Calculated properties

- Nb5Sn2V (P-4m2): r2SCAN+SOC cell volume (8 atoms) 144.9 Å³
- Fe2Co7Ni (P3m1): MEAM (force field) cell volume (Z = 1) 111.8 Å³
- bct Si (I4/mmm): Tersoff (force field) cell volume (8 atoms) 170.3 Å³
- ScSnY (P4/nmm): r2SCAN cell volume 159.2 Å³, number of atoms in the cell 6, volume per atom 26.53 Å³
- GeSiTa2Y2 (P4mm): PET-OMat-S (machine-learned potential) cell volume 125.8 Å³, number of formula units Z 1, volume per atom 20.96 Å³
- INPb2 (R-3m): PBEsol cell volume (hexagonal axes, 12 atoms) 298.9 Å³, volume per atom 24.91 Å³
- Al3Au2 (P-3m1): PBEsol cell volume 87.98 Å³, number of atoms in the cell 5, volume per atom 17.60 Å³
- IrP2Y (I-4m2): HSE06 cell volume (Z = 2) 143.1 Å³, volume per atom 17.89 Å³
- half-Heusler BiPtY: PBEsol cell volume (Z = 4) 294.5 Å³, volume per atom 24.54 Å³
- CaInSn (P6_3/mmc): r2SCAN+SOC cell volume (Z = 2) 161.5 Å³
- AsAuBaPtSb (P4/nmm): PET-OMat-S (machine-learned potential) cell volume (10 atoms) 242.6 Å³
- GaRu2W (Fm-3m): r2SCAN-L cell volume 230.6 Å³, number of formula units Z 4
- Ga2Ge3O15Sc4 (Cc): MACE-MPA-0 (machine-learned potential) cell volume (Z = 4) 1204 Å³
- CsLiO2Zn (I-4m2): r2SCAN cell volume 152.5 Å³, number of formula units Z 2, volume per atom 15.25 Å³
- K2AgSbS3 (P213): r2SCAN+rVV10 cell volume (Z = 4) 771.4 Å³
- Ca6Cu5Si7 (P-62m): r2SCAN cell volume (18 atoms) 362.2 Å³